{"compound": "Na2Tl4Pb3", "space_group": "#12", "method": "DFT-r2SCAN", "cell volume V (18 atoms) [Å³]": 521.8}
{"compound": "InGa3As4", "space_group": "#115", "method": "GFN1-xTB (tight binding)", "cell volume V [Å³]": 194.9, "number of atoms in the cell": 8}
{"compound": "anatase hafnium(IV) oxide", "space_group": "#141", "method": "DFT-r2SCAN", "cell volume V [Å³]": 165.8, "number of atoms in the cell": 12}
{"compound": "TiVO4", "space_group": "#119", "method": "PET-OMat-S (machine-learned potential)", "cell volume V [Å³]": 139.3, "number of formula units Z": 2}
{"compound": "Sn5S2I6", "space_group": "#12", "method": "r²SCAN+rVV10", "cell volume V [Å³]": 886.3, "number of formula units Z": 2}
{"compound": "ZrIrCuAl", "space_group": "F-43m", "method": "mBEEF", "cell volume V (Z = 4) [Å³]": 244.1}
{"compound": "Mg5NbO6", "space_group": "C2/m", "method": "DFT-PBEsol", "remark": "doubtful: a missing or small moment may come from starting with too little spin, or none", "cell volume V [Å³]": 234.1, "number of atoms in the cell": 24}
{"compound": "Ba3BeN2O", "space_group": "#123", "method": "DFT-PBEsol", "cell volume V (7 atoms) [Å³]": 140.2}
{"compound": "Hf2SnO6", "space_group": "#14", "method": "r²SCAN+rVV10", "cell volume V [Å³]": 834.5, "number of atoms in the cell": 72}
{"compound": "SbSe3", "space_group": "P-1", "method": "DFT-r2SCAN", "cell volume V [Å³]": 734.4, "number of atoms in the cell": 24}
{"compound": "Y2TiMoO8", "space_group": "#82", "method": "r²SCAN-L", "cell volume V (Z = 2) [Å³]": 291.3, "volume per atom [Å³]": 12.14}
{"compound": "NiPt2", "space_group": "#164", "method": "DFT-r2SCAN", "cell volume V [Å³]": 169.8, "number of formula units Z": 4}